First-principles data

Within r²SCAN+rVV10, Cu5Te2F (space group P-1) is found to have a volume of the unit cell (32 atoms) of 551.7 Å³. SnCd2STe2 (space group Imm2) was studied in PET-MAD-S 1.6 (machine-learned potential), where its volume of the unit cell (Z = 2) equals 322.8 Å³. Within r²SCAN+rVV10, Cs2CuSb (space group Cmcm) is found to have a volume of the unit cell of 624.3 Å³ and a number of atoms in the cell of 16. MnPd2 (space group Pnma) was studied in GGA-PBE, where its volume of the unit cell equals 179.9 Å³ and its number of atoms in the cell equals 12.